DFT results

| crystal | space group | method | volume-normalized absorption cross-section of a small spherical particle in water, averaged over λ = 700–1350 nm [μm² per μm³] | volume-normalized absorption cross-section of a small spherical particle in water, averaged over λ = 400–700 nm [μm² per μm³] |
|---|---|---|---|---|
| NiSb2 | Pa-3 | r²SCAN | 2.5 | 8.6 |